{"compound": "Pd3Ga", "space_group": "I4/mcm", "method": "r²SCAN", "cell volume V (16 atoms) [Å³]": 236.0}